Crystal  Space group  Method  Remark  ΔH_f [eV atom⁻¹]  observed
Al3CuGd  I4mm, tetragonal  r2SCAN  -  -0.48  -
Al2Co2IrPtTi2  P-4m2, tetragonal  PBEsol  -  -0.79  -
IrMo7  Fm-3m  PBEsol  -  0.22  -
CdS  R3m, rhombohedral  PBEsol  -  -0.65  CdS (α, wurtzite, P63mc): formation enthalpy -34.5 kcal/mol (298 K)
Y2HfO5  Cmcm  r2SCAN  -  -3.91  -
C7H20ClO2PSi2  P-1  r²SCAN+rVV10  -  -0.43  -
Co6GaSn4Zn  P6/mmm, hexagonal  GAM  doubtful  0.09  -
La5Ni3Fe3O18  Cm  r²SCAN+U  -  -2.36  -
As3Ge3Rb  Pnma, orthorhombic  r²SCAN+rVV10  -  -0.26  -
Y4SnTe4  C2/m  PET-OMAD-S (machine-learned potential)  -  -1.30  -
GeLa  Pnma, orthorhombic  HSE06  doubtful: it includes the strain energy of another functional's geometry  -0.95  -
Ca2CoIrO6  P2_1/c, monoclinic  r²SCAN+U  -  -2.04  -
C14H12N2O10Pd  P-1, triclinic  r²SCAN+rVV10  -  -0.55  -
Nb4CrC4  I4/m  PBEsol  -  -0.52  -
CrNb5WO4  P4/mmm  r2SCAN  -  -1.47  -
cubic perovskite F3KNi  -  LDA  -  -2.35  -